DFT results

r2SCAN+rVV10 predicts that Ca3Cu2O4Br2 (I4/mmm) has an electron effective mass m* of 1.10 m0.
DFT (PBEsol) predicts that Y3Fe2B2N3 (I4/mmm) (FM ordering) has a magnetization M of 0.24 μ_B/atom.
r2SCAN+rVV10 predicts that IrSi(011) on top of Si(100) has a minimum interfacial distance of 2.31 Å and an interface dipole Δ of 0.01 eV.
DFT (r2SCAN) gives Ba2Cu2Sn (C2/c) an interband contribution to ε_2 at 3 eV of 9.2 and an interband contribution to ε_2 at 5 eV of 5.3.
DFT (r2SCAN) gives Hf4PdGa (P4/mcc) a density of states at the Fermi energy including spin-orbit interaction of 0.67 per eV per atom.
r2SCAN-L gives CoNi4 (R-3m) a magnetization M of 0.86 μ_B/atom.
r2SCAN+rVV10 with HSE06 band edges gives O-site Cl in CH10AlFN2O6P2 (Cmcm) (Wyckoff 8g, x = 0.17, y = 0.61, z = 0.25, equilibrium with the decomposition phases) an energy of formation for net charge +1 with the electron chemical potential at the VBM of -2.04 eV, an energy of formation for net charge 0 with the electron chemical potential at the VBM of 2.51 eV and an energy of formation for net charge -1 with the electron chemical potential at the VBM of 6.73 eV.
hybrid DFT (HSE06) predicts that Sr2CrF6 (P42/mnm) has a calculated min. direct gap of 3.27 eV.
linear response in PBEsol, with spin-orbit coupling gives Ac3ThBi4 (Pm-3m) an electron-phonon coupling constant λ including spin-orbit coupling of 0.23.
hybrid DFT (HSE06) gives the complex formed by interstitial H and Hf-site Mg in ferroelectric orthorhombic hafnia (remark: the host may rearrange around Mg_Hf–H_i(+2); a lower state of Mg_Hf–H_i(+2) may be missing) a total magnetic moment in charge state +2 of 1 μ_B.
DFT (r2SCAN) predicts that Ti6C5F (C2/m) has an interband contribution to ε_2 at 3 eV of 14 and an interband contribution to ε_2 at 5 eV of 10.
DFT (PBEsol) gives RbPtO6I (P-31c) a volume of 16.5 Å³ per atom.
DFT (r2SCAN) predicts that Nb2Co3Rh3 (Pmmm) has an interband contribution to ε_2 at 3 eV of 32 and an interband contribution to ε_2 at 5 eV of 8.6.
PBEsol+D3 predicts that Mg3ZnCd2Se3Te3 (Cm) has an electron effective mass m* of 0.13 m0.
DFT (r2SCAN) predicts that kieserite (MgSO4·H2O) has an electron–LO-phonon coupling constant α_e of 2.41, a polaron binding energy for electrons of 197 meV, an effective mass of the electron polaron of 0.82 m0, a valence-band Fröhlich constant of 8.09 and a mean energy of the longitudinal polar phonons of 79 meV.
DFT (r2SCAN) predicts that BiTiNbO6 (P1) has an electron effective mass m* of 1.60 m0.